{"compound": "YSc7V7O28(NO4)", "space_group": "Fmm2", "method": "DFT-HSE06", "unit cell volume (Z = 4) [Å³]": 2233, "volume per atom [Å³]": 11.63}
{"compound": "Pd₃Au₂Ag", "space_group": "Amm2", "method": "PET-OMat-S (machine-learned potential)", "unit cell volume (12 atoms) [Å³]": 198.8}
{"compound": "tetragonal SrHfO3", "space_group": "I4/mcm", "method": "MACE-MPA-0 (machine-learned potential)", "unit cell volume [Å³]": 278.9, "number of formula units Z": 4}
{"compound": "GaAlTe₂Se", "space_group": "Cc", "method": "DFT (LDA)", "unit cell volume [Å³]": 560.4, "number of formula units Z": 4, "volume per atom [Å³]": 28.02}
{"compound": "MgV₆O₁₅", "space_group": "Cm", "method": "r2SCAN+U", "unit cell volume [Å³]": 537.7, "number of atoms in the cell": 44}
{"compound": "Cu₈Ga₇RhO₁₆", "space_group": "P1", "method": "DFT-r2SCAN", "unit cell volume [Å³]": 377.3, "number of formula units Z": 1}
{"compound": "MgHgPb₂P₄", "space_group": "I4̄", "method": "DFT-HSE06", "unit cell volume [Å³]": 423.5, "number of formula units Z": 2, "volume per atom [Å³]": 26.47}
{"compound": "RbFeF₆", "space_group": "R3̄m", "method": "DFT-PBEsol", "unit cell volume (hexagonal axes, Z = 3) [Å³]": 373.3}